Computed values

r2SCAN+U predicts that Ca5Ni2O8 [Immm] has a density of 3.82 g/cm³ and an energy above competing phases of 91 meV/atom. r2SCAN+D4 predicts that LiH2PO4 [C222] has a density of 2.30 g/cm³. In experiments on LiH2PO4 (Pna21), the density is 2.03 g/cm³. r2SCAN+rVV10 predicts that Pd3Ra2 [Immm, orthorhombic] has a density of 9.74 g/cm³, a cohesive energy of 3.81 eV/atom and a states at Fermi level of 0.253 per eV per atom. r2SCAN predicts that ZrOs [Pm-3m] has a density of 13.33 g/cm³, a cohesive energy of 7.53 eV/atom and a states at Fermi level of 0.179 per eV per atom. r2SCAN gives TiPtPb [F-43m] a density of 11.99 g/cm³, an energy above competing phases of 49 meV/atom and a cohesive energy of 5.00 eV/atom. r2SCAN+rVV10 predicts that ordered Cs0.5Na0.5LaO2 [Pmc21, orthorhombic] has a density of 5.26 g/cm³ and a cohesive energy of 5.53 eV/atom. r2SCAN+rVV10 gives PdHg4 [Im-3m] a density of 12.48 g/cm³, an energy above competing phases of -14 meV/atom, a cohesive energy of 1.60 eV/atom and a states at Fermi level of 0.23 per eV per atom. r2SCAN predicts that LaPtGe [P63/mmc] has a density of 9.76 g/cm³, an energy above competing phases of 34 meV/atom, a cohesive energy of 5.67 eV/atom and a states at Fermi level of 1.01 per eV per atom. PBE predicts that BaO5PdY2 [P4/mbm, tetragonal] has a density of 6.55 g/cm³, an energy above competing phases of 19 meV/atom and a cohesive energy of 5.96 eV/atom. PBE gives zirconium dioxide (ZrO2) [Pbcn, orthorhombic] a density of 5.36 g/cm³, an energy above competing phases of 29 meV/atom and a cohesive energy of 7.54 eV/atom. Measurements on ZrO2 (monoclinic, P21/c) find a density of 5.65 g/cm³. Measurements on ZrO2 (phase not stated) find a cohesive energy of 7.573 eV per atom (heats of formation). r2SCAN+rVV10 gives tin selenohypodiphosphate (Sn2P2Se6) [Pc, monoclinic] a density of 4.90 g/cm³, an energy above competing phases of 9 meV/atom and a cohesive energy of 3.32 eV/atom. In the lab, Sn2P2Se6 (phase not stated) shows a density of 4.99 g/cm³ (monoclinic). r2SCAN+rVV10 predicts that NaPtSb [P63mc, hexagonal] has a density of 9.54 g/cm³, an energy above competing phases of 82 meV/atom, a cohesive energy of 3.82 eV/atom and a states at Fermi level of 0.37 per eV per atom. PBEsol predicts that ordered Sc0.5Ga0.5N [R3m, rhombohedral] has a density of 4.628 g/cm³, a mean distance to the nearest neighbour of 1.988 Å, a lattice constant a of 3.303 Å, a lattice constant c of 16.26 Å and a mean distance from the Ga site to its 4 nearest neighbours of 1.993 Å. PBE predicts that hexagonal perovskite barium vanadium sulfide has a density of 4.22 g/cm³, an energy above competing phases of 14 meV/atom, a cohesive energy of 4.68 eV/atom and a states at Fermi level of 0.77 per eV per atom. In experiments on it, the density is 4.28 g/cm³ (hexagonal, X-ray diffraction). r2SCAN gives Sc5Sn3 [P63/mcm] a density of 5.15 g/cm³, an energy above competing phases of -82 meV/atom, a cohesive energy of 4.49 eV/atom and a states at Fermi level of 0.62 per eV per atom. r2SCAN predicts that B4EuOs2Re2 [P-4, tetragonal] has a density of 13.63 g/cm³, an energy above competing phases of 48 meV/atom, a cohesive energy of 6.82 eV/atom and a states at Fermi level of 0.36 per eV per atom. PBE gives RuSbSc [Pnma, orthorhombic] a density of 7.65 g/cm³, an energy above competing phases of 31 meV/atom, a cohesive energy of 5.19 eV/atom and a states at Fermi level of 0.28 per eV per atom. PBE gives NaFe2Cl7 [P21] a density of 1.76 g/cm³, an energy above competing phases of -21 meV/atom and a cohesive energy of 3.13 eV/atom. r2SCAN predicts that BaBrO4Re [Pmn21, orthorhombic] has a density of 5.65 g/cm³, an energy above competing phases of -23 meV/atom and a cohesive energy of 5.48 eV/atom. r2SCAN+rVV10 predicts that sulfur dibromide (SBr2) [I-42d, tetragonal] has a density of 3.54 g/cm³ and a cohesive energy of 1.94 eV/atom. r2SCAN+rVV10 gives ordered Rb0.5K0.5AuI2 [I222, orthorhombic] a density of 5.47 g/cm³, an energy above competing phases of 46 meV/atom and a cohesive energy of 2.75 eV/atom. r2SCAN gives TlCl [P-6m2] a density of 6.01 g/cm³, an energy above competing phases of 17 meV/atom and a cohesive energy of 2.85 eV/atom. In the lab, TlCl (Pm-3m) shows a cohesive energy of 2.6 eV per atom. In the lab, TlCl (cubic, Pm-3m) shows a density of 7 g/cm³ (293 K). r2SCAN predicts that Al3Pd2Ti [P4/mmm, tetragonal] has a density of 6.37 g/cm³, an energy above competing phases of 32 meV/atom, a cohesive energy of 4.69 eV/atom and a states at Fermi level of 0.38 per eV per atom. r2SCAN predicts that BaMnP2 [Amm2, orthorhombic] has a density of 4.42 g/cm³, an energy above competing phases of 31 meV/atom and a cohesive energy of 4.01 eV/atom.